Calculated properties

With r²SCAN+U, we obtain for FeRbO$_{2}$ (P2$_{1}$2$_{1}$2$_{1}$) a conventional cell volume (Z = 4) of 269.9 Å³.

With PET-OMAD-S+D3(BJ) (machine-learned potential), we obtain for InBAsP (Pmn2$_{1}$) a conventional cell volume (8 atoms) of 144.7 Å³.

With r²SCAN, we obtain for FeTiGe (P-62m) a conventional cell volume of 126.7 Å³ and a number of atoms in the cell of 9.

With r²SCAN, we obtain for AlKTe$_{2}$ (I4/mcm) a conventional cell volume (Z = 4) of 523.7 Å³.